When Ag3Zn8AuSc4O16 in P-3m1 is calculated with r2SCAN meta-GGA, the cell volume (Z = 1) is 409.3 Å³ and the volume per atom is 12.79 Å³.

We ran r2SCAN meta-GGA on LuAl3O6 in R3 and found that its cell volume (hexagonal axes) is 285.5 Å³ and its number of atoms in the cell is 30.

We ran HSE06 hybrid DFT on MgCdO2 in Pna21 and found that its cell volume (16 atoms) is 221.6 Å³.

When Pt6TiSi2 in P-6 is calculated with PET-OMat-S (machine-learned potential), the cell volume is 136.8 Å³ and the number of formula units Z is 1.

We ran r2SCAN meta-GGA on the Pd-Mg-Cu compound Pd$_2$MgCu$_3$ in P4/mmm, tetragonal and found that its cell volume (6 atoms) is 82.41 Å³ and its volume per atom is 13.73 Å³.

We ran r2SCAN+rVV10 on KTl2VO4 in Pmn21 and found that its cell volume is 323.8 Å³ and its number of formula units Z is 2.

When Ra2SrCd6As6 in P-31m is calculated with GGA-PBEsol, the cell volume (Z = 1) is 404.7 Å³.

When Al$_2$Zn$_2$Y$_3$Ge$_4$As in P2/m, monoclinic is calculated with r2SCAN meta-GGA, the cell volume is 506.9 Å³ and the number of formula units Z is 2.